DFT results

At the GGA-PBE level, the (100) surface of Co6Pd (C2/m) (4.2 Å film) shows a magnetic moment of 1.64 μB per atom. At the r²SCAN level, InSb2Te (R-3m) shows a magnetic moment of 0.00 μB per atom. According to r²SCAN, the actinium platinum arsenide Ac2PtAs (R-3m) has a magnetic moment of 0.00 μB per atom. According to r2SCAN+rVV10, intermetallic LaPdBi2 (P4/nmm) has a magnetic moment of 0.00 μB per atom. At the GGA-PBE level, intermetallic Fe3PtNi2 (C2/m) (+3% biaxial strain in the (001) plane, other dimensions held) shows a magnetic moment of 1.66 μB per atom. At the r²SCAN level, CsLiSO3·2H2O (Cm) shows a magnetic moment of 0.00 μB per atom. At the GGA-PBE level, V3B4P (P-6m2) shows a magnetic moment of 0.00 μB per atom. According to HSEsol, the rubidium gold selenide RbAuSe (Cmcm) has a magnetic moment of 0.00 μB per atom. According to r2SCAN+U, Li2Fe3TeO8 (C2/m) has a magnetic moment of 0.00 μB per atom. At the r²SCAN level, the barium silver germanide BaAg2Ge2 (I4/mmm) shows a magnetic moment of 0.00 μB per atom. At the r2SCAN+rVV10 level, Tl2MgSiSe4 (Cm) shows a magnetic moment of 0.00 μB per atom. At the r2SCAN+D4 level, H2Cl2O5 (P1) shows a magnetic moment of 0.00 μB per atom. At the optB86b-vdW level, Lu2AsI2 (R-3m) shows a magnetic moment of 0.00 μB per atom. According to r²SCAN, YAu3 (Pmmn) has a magnetic moment of 0.00 μB per atom. According to r²SCAN, G-phase Hf6Ni16Si7 has a magnetic moment of 0.00 μB per atom. According to r²SCAN, the silver zinc fluoride Ag2ZnF4 (I4/mmm) has a magnetic moment of 0.00 μB per atom. At the PBE+U level, Fe2OBr4 (C2/m) shows a magnetic moment of 0.00 μB per atom. According to r2SCAN+rVV10, the rhodium iodide RhI3 (P-1) has a magnetic moment of 0.00 μB per atom. According to r2SCAN+rVV10, Fe(OH)3 (R-3) has a magnetic moment of 0.00 μB per atom. According to r2SCAN+U, the nickel indium fluoride NiInF3 (Pm-3m) has a magnetic moment of 0.00 μB per atom. At the HSE level, Rb3LaCl6 (R-3c) shows a magnetic moment of 0.00 μB per atom. According to r²SCAN, W2ReOs4BeB2 (P2/m) has a magnetic moment of 0.00 μB per atom. At the r2SCAN+rVV10 level, post-perovskite NaIrO3 (remark: the magnetic order is undecided) shows a magnetic moment of 0.03 μB per atom. According to r²SCAN, Ti2Ga3 (P4/m) has a magnetic moment of 0.00 μB per atom. According to r²SCAN, intermetallic MgAuAl (P-62m) has a magnetic moment of 0.00 μB per atom. According to r2SCAN+rVV10, RbBF4 (I4_1/amd) has a magnetic moment of 0.00 μB per atom. According to HSEsol, the indium tin bromide InSn2Br5 (I4/mcm) has a magnetic moment of 0.00 μB per atom. At the r2SCAN+rVV10 level, Sc2BeB2C (Pmm2) shows a magnetic moment of 0.00 μB per atom. At the r2SCANh level, KLiSiF6 (P312) shows a magnetic moment of 0.00 μB per atom. At the r²SCAN level, Y2PtAs2 (P63mc) shows a magnetic moment of 0.00 μB per atom. According to r2SCAN+U, Mn2GeO4 (Pnma) has a magnetic moment of 0.00 μB per atom. At the r²SCAN level, o'-P2O5 (Pnma) shows a magnetic moment of 0.00 μB per atom.